{"compound": "tetragonal B₂CuFeSr", "space_group": "I4̄m2, no. 119", "method": "SevenNet-l3i5 (machine-learned potential)", "lowest optical phonon at the zone centre (negative if imaginary) [cm⁻¹]": 91.83}
{"compound": "rhombohedral Mg₃Pb₄S₇", "space_group": "R3̄m, no. 166", "system": "+2.25% uniaxial strain along [0001]", "method": "PBEsol", "lowest optical phonon at the zone centre (negative if imaginary) [cm⁻¹]": 30.81}
{"compound": "tetragonal AgAlSe₄Si", "space_group": "I4̄, no. 82", "system": "+1% uniaxial strain along [001]", "method": "r2SCAN", "lowest optical phonon at the zone centre (negative if imaginary) [cm⁻¹]": 50.91, "mean electronic relative permittivity": 6.220, "long-wavelength refractive index (mean over directions)": 2.494, "birefringence (extraordinary less ordinary index)": -0.037}
{"compound": "AgSeO4", "space_group": "P-1", "system": "on the lattice of AgSO4", "method": "MACE-MPA-0 (machine-learned potential)", "lowest optical phonon at the zone centre (negative if imaginary) [cm⁻¹]": 57.92}
{"compound": "tetragonal Ge₂LaPdZn", "space_group": "I4̄m2, no. 119", "system": "-2% biaxial strain in the (110) plane", "method": "PBEsol", "lowest optical phonon at the zone centre (negative if imaginary) [cm⁻¹]": 32.52}
{"compound": "hexagonal zinc monosulfide (ZnS)", "space_group": "P6₃mc, no. 186", "system": "at 10 GPa", "method": "r2SCAN", "lowest optical phonon at the zone centre (negative if imaginary) [cm⁻¹]": 19.22, "mean electronic relative permittivity": 5.480, "long-wavelength refractive index (mean over directions)": 2.341, "birefringence (extraordinary less ordinary index)": 0.004, "observed": "ZnS (phase not stated) at ambient pressure: electronic permittivity 5.13, refractive index 2.3 (at 1000 nm); ZnS (wurtzite, P63mc) at ambient pressure: size of the birefringence 0.004 (single crystal, at 1400 nm)"}
{"compound": "γ′-Co₃Ta", "system": "+1.6% biaxial strain in the (111) plane", "method": "HSE06", "lowest optical phonon at the zone centre (negative if imaginary) [cm⁻¹]": 166.8}
{"compound": "hexagonal zirconium disulphide (ZrS₂)", "space_group": "P6₃mc, no. 186", "system": "+3% uniaxial strain along [11-20]", "method": "r²SCAN+D3(BJ)", "lowest optical phonon at the zone centre (negative if imaginary) [cm⁻¹]": 22.73}
{"compound": "TlCoCl3", "space_group": "P63/mmc", "system": "-0.8% biaxial strain in the (10-10) plane", "method": "PBEsol", "lowest optical phonon at the zone centre (negative if imaginary) [cm⁻¹]": -140.4}
{"compound": "orthorhombic AgHSe", "space_group": "Aem2, no. 39", "system": "+3% biaxial strain in the (100) plane", "method": "HSE06+D3(BJ)", "remark": "doubtful: it relaxed to a cell whose proportions differ from the given one's by over 8%", "lowest optical phonon at the zone centre (negative if imaginary) [cm⁻¹]": 43.44}
{"compound": "Cu2HgSiSe4", "space_group": "I-42m", "system": "-1.5% biaxial strain in the (001) plane", "method": "PBEsol", "lowest optical phonon at the zone centre (negative if imaginary) [cm⁻¹]": 34.57}
{"compound": "ScRh3", "space_group": "Pm-3m", "system": "on the lattice of TaRh3", "method": "PET-OMat-S (machine-learned potential)", "lowest optical phonon at the zone centre (negative if imaginary) [cm⁻¹]": 154.4}
{"compound": "tetragonal AsCa₄ClTe₂", "space_group": "I4/mmm, no. 139", "system": "on the lattice of Ca4SbTe2Cl", "method": "PBEsol", "lowest optical phonon at the zone centre (negative if imaginary) [cm⁻¹]": 20.12, "mean electronic relative permittivity": 6.407, "long-wavelength refractive index (mean over directions)": 2.531}
{"compound": "trirutile-type Bi₂MgO₆", "method": "r2SCAN", "lowest optical phonon at the zone centre (negative if imaginary) [cm⁻¹]": 65.24}
{"compound": "rhombohedral OSe₃Sr₄", "space_group": "R3̄m, no. 166", "method": "r²SCAN+D3(BJ)", "lowest optical phonon at the zone centre (negative if imaginary) [cm⁻¹]": 59.65, "long-wavelength refractive index (mean over directions)": 2.153, "birefringence (extraordinary less ordinary index)": 0.004}
{"compound": "orthorhombic CdMgO₄Zn₂", "space_group": "Cmmm, no. 65", "system": "+2.25% shear strain between [010] and [001]", "method": "PBEsol", "lowest optical phonon at the zone centre (negative if imaginary) [cm⁻¹]": -66.00}